Simulation summary

Formula & Symmetry & System & Theory & Remark & Result & observed \\
\hline
In5Ga4Sn2 & C2/m & - & DFT (r2SCAN) & - & abs. cross section per particle volume (small sphere in water, 400–700 nm) 5.3 μm²/μm³; abs. cross section per particle volume (small sphere in water, 700–1350 nm) 1.4 μm²/μm³ & - \\
CaZn$_3$O$_4$ & Cm & native Zn interstitial (Zn$_{\mathrm{i}}$) & DD-RSH-CAM & further charges may be stable & (+/2+) defect level above the top of the valence band 4.34 eV; (+/2+) defect level below the bottom of the conduction band 0.17 eV; (0/+) defect level above the top of the valence band 4.47 eV; donor ionization energy (0/+) 0.04 eV & - \\
PmCl2F & R3m & - & r2SCAN+rVV10 shifted to the HSE06 gap & - & long-wavelength refractive index 1.78; high-frequency dielectric constant ε$_∞$ 3.18; real part of the complex refractive index at 589 nm 1.81; Δn(λ → ∞) 0.053; birefringence Δn at 589 nm 0.055; Abbe number (ν$_d$) 44 & - \\
disilicon dinitride oxide (Si$_2$N$_2$O) & Cmc2$_1$ & vacancy-vacancy pair (VSi–VO) & hybrid DFT (HSE06) & v_O–v_Si(-4) may not be converged; v_Si(-4) may not be converged; v_Si can rearrange into a lower defect & binding energy of the complex (positive = bound) for V$_{\mathrm{O}}^{0}$ + V$_{\mathrm{Si}}^{4-}$ → (V$_{\mathrm{O}}$–V$_{\mathrm{Si}}$)$^{4-}$ 1.45 eV & - \\
SnS2 & Fd-3m & - & hybrid DFT (HSE06) & - & calculated VBM–CBM gap 2.15 eV & SnS2 (CdI2 type, P-3m1): band gap 2.21 eV (single crystal, 300 K, indirect, allowed transitions, optical absorption) \\
RhCuAg & P4/nmm & - & DFT (r2SCAN) & - & ε″ (interband, 3 eV) 10; ε″ (interband, 5 eV) 4.0 & - \\
Fe$_{59}$Zr$_{17}$Ta$_9$Si$_{15}$ metallic glass & - & - & DFT (r2SCAN) & a learned potential made the glass; some cells are partly ordered & harmonic specific heat at 500 K 0.355 kJ/(kg K); harmonic specific heat at 600 K 0.359 kJ/(kg K) & - \\
GdPSe$_2$S$_2$ & P$\bar{1}$ & - & r2SCAN+rVV10 & - & mean Gd Bader volume 17.3 Å^3; mean P Bader volume 12.0 Å^3; mean Se Bader volume 31.8 Å^3; mean S Bader volume 29.1 Å^3 & - \\
Ra$_2$PoBr$_2$ & P$\bar{3}$m1 & - & r2SCAN shifted to the HSE06 gap with spin–orbit coupling & - & calculated offset of the absorption onset above the band gap 0.13 eV; E$_{onset}$ (direct absorption, α = 10/μm) 3.20 eV; linear absorption coefficient (direct transitions, 589 nm) 0.00 per μm; theoretical maximum power conversion efficiency of a 0.5 μm thick solar cell from direct absorption 9.5 % & - \\
thallium bismuth telluride (TlBiTe$_2$) & R$\bar{3}$m & interstitial H (H$_{\mathrm{i}}$) & hybrid DFT (HSE06) & further charges may be stable & (−/+) defect level above the top of the valence band 0.60 eV; (−/+) defect level below the bottom of the conduction band 0.07 eV & - \\
C24H20Br2O6 & P-1 & - & r2SCAN+rVV10 shifted to the HSE06 gap & - & calculated offset of the absorption onset above the band gap 0.16 eV; E$_{onset}$ (direct absorption, α = 10/μm) 2.80 eV; linear absorption coefficient (direct transitions, 589 nm) 0.00 per μm; theoretical maximum power conversion efficiency of a 0.5 μm thick solar cell from direct absorption 7.8 % & - \\
C$_8$H$_{16}$Br$_2$CuN$_8$O$_2$ & P2$_1$/c & - & r2SCAN+rVV10 & - & μ_0M_s 0.031 T & - \\